rhombohedral barium titanate | r²SCAN | static relative permittivity: 38.9 [observed: static permittivity = 500 (trigonal, 173 to 203 K, approximate, below 1e8 Hz)]
TiV$_7$O$_{12}$ (P1) | r2SCAN+U and HSE06 | static relative permittivity: 26.4